DFT results

When Ca2Au7Ge2 [C2/m] is calculated with r²SCAN, the ω_p is 4.46 eV, the Fermi-surface rms average of v_F is 6.70 ×10⁵ m/s, the ρλ is 17.4 ×10⁻¹⁶ Ω m², the plasma frequency along the direction where it is lowest is 3.39 eV, the maximum plasma energy ħω_p is 5.23 eV and the product of resistivity and electron mean free path along the most favourable axis is 13.2 ×10⁻¹⁶ Ω m².
When MgZr3As4 [Cmmm] is calculated with r²SCAN, the ω_p is 4.15 eV, the Fermi-surface rms average of v_F is 5.69 ×10⁵ m/s, the ρλ is 17.2 ×10⁻¹⁶ Ω m², the plasma frequency along the direction where it is lowest is 3.98 eV, the maximum plasma energy ħω_p is 4.36 eV and the product of resistivity and electron mean free path along the most favourable axis is 15.4 ×10⁻¹⁶ Ω m².
We ran r²SCAN on Hf4CoNiAs2 [Pm] and found that its ω_p is 2.52 eV, its Fermi-surface rms average of v_F is 3.07 ×10⁵ m/s, its ρλ is 25.4 ×10⁻¹⁶ Ω m², its plasma frequency along the direction where it is lowest is 2.17 eV, its maximum plasma energy ħω_p is 2.97 eV and its product of resistivity and electron mean free path along the most favourable axis is 19.2 ×10⁻¹⁶ Ω m².
We ran r²SCAN on MgRh2 [Cm] and found that its ω_p is 4.44 eV, its Fermi-surface rms average of v_F is 3.66 ×10⁵ m/s, its ρλ is 10.5 ×10⁻¹⁶ Ω m², its plasma frequency along the direction where it is lowest is 2.92 eV, its maximum plasma energy ħω_p is 5.97 eV and its product of resistivity and electron mean free path along the most favourable axis is 6.56 ×10⁻¹⁶ Ω m².
We ran r²SCAN on Cu3Ga4 [C2/m] and found that its ω_p is 7.43 eV, its Fermi-surface rms average of v_F is 9.73 ×10⁵ m/s, its ρλ is 9.34 ×10⁻¹⁶ Ω m², its plasma frequency along the direction where it is lowest is 6.30 eV, its maximum plasma energy ħω_p is 8.06 eV and its product of resistivity and electron mean free path along the most favourable axis is 8.28 ×10⁻¹⁶ Ω m².
When Sr2Pt3Sn [R-3m] is calculated with r²SCAN, the ω_p is 5.07 eV, the Fermi-surface rms average of v_F is 6.44 ×10⁵ m/s, the ρλ is 13.3 ×10⁻¹⁶ Ω m², the plasma frequency along the direction where it is lowest is 4.10 eV, the maximum plasma energy ħω_p is 6.59 eV and the product of resistivity and electron mean free path along the most favourable axis is 8.55 ×10⁻¹⁶ Ω m².
When Th8HfS17 [C2/m] is calculated with r²SCAN, the ω_p is 0.99 eV, the Fermi-surface rms average of v_F is 1.87 ×10⁵ m/s, the ρλ is 109 ×10⁻¹⁶ Ω m², the plasma frequency along the direction where it is lowest is 0.27 eV, the maximum plasma energy ħω_p is 1.40 eV and the product of resistivity and electron mean free path along the most favourable axis is 61.2 ×10⁻¹⁶ Ω m².
We ran r²SCAN on TiTa2Mo [P4/mmm] and found that its ω_p is 5.14 eV, its Fermi-surface rms average of v_F is 3.93 ×10⁵ m/s, its ρλ is 8.05 ×10⁻¹⁶ Ω m², its plasma frequency along the direction where it is lowest is 3.83 eV, its maximum plasma energy ħω_p is 5.69 eV and its product of resistivity and electron mean free path along the most favourable axis is 6.54 ×10⁻¹⁶ Ω m².
We ran r²SCAN on Mg6GaSi2 [Immm] and found that its ω_p is 4.35 eV, its Fermi-surface rms average of v_F is 6.47 ×10⁵ m/s, its ρλ is 18.3 ×10⁻¹⁶ Ω m², its plasma frequency along the direction where it is lowest is 3.63 eV, its maximum plasma energy ħω_p is 5.40 eV and its product of resistivity and electron mean free path along the most favourable axis is 13.6 ×10⁻¹⁶ Ω m².
We ran r²SCAN on ScHf2Ti3 [P-62m] and found that its ω_p is 2.98 eV, its Fermi-surface rms average of v_F is 3.12 ×10⁵ m/s, its ρλ is 18.8 ×10⁻¹⁶ Ω m², its plasma frequency along the direction where it is lowest is 2.55 eV, its maximum plasma energy ħω_p is 3.17 eV and its product of resistivity and electron mean free path along the most favourable axis is 17.4 ×10⁻¹⁶ Ω m².
When Ba5Ca [C2/m] is calculated with r²SCAN, the ω_p is 1.64 eV, the Fermi-surface rms average of v_F is 3.15 ×10⁵ m/s, the ρλ is 62.1 ×10⁻¹⁶ Ω m², the plasma frequency along the direction where it is lowest is 1.31 eV, the maximum plasma energy ħω_p is 1.85 eV and the product of resistivity and electron mean free path along the most favourable axis is 48.4 ×10⁻¹⁶ Ω m².
We ran r²SCAN on NaLaCu2P2 [P-3m1] and found that its ω_p is 1.85 eV, its Fermi-surface rms average of v_F is 4.75 ×10⁵ m/s, its ρλ is 69.5 ×10⁻¹⁶ Ω m², its plasma frequency along the direction where it is lowest is 1.40 eV, its maximum plasma energy ħω_p is 2.04 eV and its product of resistivity and electron mean free path along the most favourable axis is 58.4 ×10⁻¹⁶ Ω m².